Calculated properties

| Crystal | Symmetry | Functional | Result |
|---|---|---|---|
| C18H20N4O6 | P-1, #2 | r²SCAN+rVV10 | 2p orbital population per C atom (occupied states) 2.6; occupied C 2p band centre relative to the VBM -4.88 eV; 1s orbital population per H atom (occupied states) 0.6; occupied H 1s band centre relative to the VBM -5.63 eV; 2p orbital population per O atom (occupied states) 4.6; occupied O 2p band centre relative to the VBM -3.50 eV |
| Pd4PtAu3 | I4/mmm | DFT-r2SCAN | 4d orbital population per Pd atom (occupied states) 9.3; centroid of the occupied Pd 4d PDOS (E_F = 0) -2.26 eV; 5d orbital population per Pt atom (occupied states) 9.0; centroid of the occupied Pt 5d PDOS (E_F = 0) -2.67 eV; 5d orbital population per Au atom (occupied states) 9.7; centroid of the occupied Au 5d PDOS (E_F = 0) -4.04 eV |
| Ba2Cu2NiF12 | P-1, #2 | r²SCAN+U | 5p orbital population per Ba atom (occupied states) 6.0; occupied Ba 5p band centre relative to the VBM -9.73 eV; 3d orbital population per Cu atom (occupied states) 8.7; occupied Cu 3d band centre relative to the VBM -5.72 eV; 3d orbital population per Ni atom (occupied states) 8.1; occupied Ni 3d band centre relative to the VBM -1.96 eV |
| SrIrIn5 | P4/mmm, #123 | DFT-r2SCAN | 5d orbital population per Ir atom (occupied states) 8.2; centroid of the occupied Ir 5d PDOS (E_F = 0) -2.48 eV; 5s orbital population per In atom (occupied states) 1.2; centroid of the occupied In 5s PDOS (E_F = 0) -5.43 eV; 5p orbital population per In atom (occupied states) 2.0; centroid of the occupied In 5p PDOS (E_F = 0) -2.93 eV |